First-principles data

Calculations on MgCd3Te2SSe in Pm, No. 6 with optB88-vdW yield an effective mass of electrons of 0.10 m_e. With HSE06 + spin-orbit coupling, we obtain for mobile holes (h⁺) in CsSb2S4 in P-1, No. 2 a maximum PF/τ at 300 K of 8.6 ×10¹⁰ W/(m K² s) and a maximum PF/τ at 600 K of 18 ×10¹⁰ W/(m K² s). Calculations on a 2D slab of NbSe2Cl2 (+1% uniaxial strain in its plane, at right angles to a shortest lattice vector) with HSE12 yield a CBM depth below vacuum of 3.67 eV. Calculations on La4CuTe3 in Cmmm, No. 65 with r2SCAN+rVV10 yield a resistivity–mean free path product along the worst axis of 51.1 ×10⁻¹⁶ Ω m² and a transport spin polarisation of -18 %.